Q: What does DFT-r2SCAN give for ZrPdCu2 in Cmcm?
A: The states at the Fermi level is 0.44 per eV per atom.

Q: What does DFT-r2SCAN give for Mn7Pd9 in I4/mmm?
A: The states at the Fermi level is 0.25 per eV per atom.

Task: estimate the DFT-r2SCAN result for LaFe2Al in Pmma.
Answer: states at the Fermi level 0.59 per eV per atom

Task: estimate the DFT-r2SCAN result for Y3Mn3S8 in R-3m.
Answer: states at the Fermi level 0.19 per eV per atom